We ran DFT-PBE on orthorhombic CaCd$_2$In$_4$Ni$_7$ (space group Ibam) and found that its net moment is 0.00 μB/formula unit. When orthorhombic Co$_4$GaY (space group Cmmm) is calculated with DFT-PBE, the total magnetic moment per formula unit is 0.00 μB. When Cs2PbAc2S5 (space group R3m) is calculated with r²SCAN+rVV10, the total magnetic moment per formula unit is 0.00 μB. We ran DFT-HSE06 on monoclinic CaLaMgO$_6$Ta (space group Pc) and found that its total magnetic moment is 0.00 μB/formula unit. When Fe2CuCo2Pt4 (space group C2/m) is calculated with DFT-r2SCAN (remark: another spin order may be lower), the net magnetic moment is 11.11 μB per formula unit. When hexagonal PReTi (space group P$\bar{6}$2m) is calculated with DFT-r2SCAN, the magnetic moment per formula unit is 0.00 μB. We ran DFT-r2SCAN on Sr4Ta3O10 (space group I4/mmm) and found that its total spin moment is 0.00 μB per formula unit. When tetragonal BaK$_4$Te$_3$ (space group I4/mcm) is calculated with DFT-PBE, the net magnetic moment per f.u. is 0.00 μ_B. We ran DFT-r2SCAN on rhombohedral GeLi$_4$PdTe (space group R3m) (remark: the magnetic order is undecided) and found that its total spin moment is 0.46 μB per formula unit. We ran r²SCAN+rVV10 on trigonal AlCOSc (space group P3m1) and found that its total spin moment is 0.00 μB/formula unit. We ran r²SCAN+rVV10 on rhombohedral BiMgSb$_2$ (space group R$\bar{3}$m) and found that its total spin moment is 0.00 μB/formula unit. We ran DFT-r2SCAN on La3Re2N6 (space group I4/mmm) and found that its total magnetic moment is 0.00 μB per formula unit.